Calculated properties

We ran DFT (r2SCAN) on MgZnNI (Pnma, orthorhombic) (temperature: 300 K) and found that its Λ_median of heat-carrying phonons is 12 nm, its median group velocity of heat-carrying phonons is 2.0 km s⁻¹ and its thermal-conductivity-weighted median phonon lifetime is 8.2 ps.
When InAlTe3 (Cc, monoclinic) (temperature: 300 K) is calculated with r²SCAN+rVV10, the phonon frequency at 50% of cumulative κ_lat (grain size 100 nm) is 31 cm-1 and the phonon frequency at 90% of cumulative κ_lat (grain size 100 nm) is 66 cm-1.
When RbSeBr3 (P1, triclinic) is calculated with r²SCAN+rVV10, the convex hull distance ΔE_hull is 80 meV/atom, the cohesive energy E_c is 2.47 eV per atom and the density is 4.01 g cm⁻³.
We ran a hydrogen-like model (on r²SCAN+rVV10's band mass) on In-site Zn (Zn_In) in Ag2In2Se3S (C2, monoclinic) (remark: a hydrogen-like estimate) and found that its energy of the defect's acceptor level (E_VBM = 0) is 0.04 eV and its energy separation between the deepest defect level and the nearest band edge is 0.04 eV.
We ran r²SCAN+rVV10 on Li3IBr2 (Imm2, orthorhombic) and found that its effective hole mass parallel to a is 0.44 m_0, its hole effective mass along [001] is 6.7 m_0 and its effective mass of holes in the b direction is 23 m_0.
We ran r²SCAN+rVV10 on a self-localized electron in chalcopyrite-type zinc tin antimonide (remark: no self-trapped carrier was found) and found that its polaron stabilization energy is 0.00 eV.
When RbLi2YCl6 (R-3, rhombohedral) (at 4 GPa) is calculated with DFT (r2SCAN), the minimum optical phonon frequency ω_min at the Γ point (imaginary modes negative) is 53.99 cm-1, the average electronic part of the relative permittivity is 2.659, the zero-frequency electronic refractive index (directional average) is 1.631 and the birefringence (n_e − n_o) is -0.078.
We ran HISS on UGeSe (I4/mmm, tetragonal) and found that its total magnetic moment per atom is 0.8 Bohr magnetons per atom.
We ran DFT (r2SCAN) on LaPtSnSi (P2_1/m, monoclinic) and found that its enthalpy of formation is -1.1 eV per atom.
When LiRuF6 (R-3) is calculated with DFT (r2SCAN), the highest spin moment of any atom is 1.835 μB.
When Mg3Ge9B36C (R3m) is calculated with DFT (PBEsol), the density is 3.78 g cm⁻³ and the ΔE vs. competing phases is 22 meV/atom.
When NbVF6 (I4/mmm, tetragonal) (+3% (001) biaxial strain) is calculated with WC, the density of electronic states g(E) within roughly 0.4 eV on either side of the Fermi level is 0.496 states/eV per atom and the highest spin moment of any atom is 2.390 μB.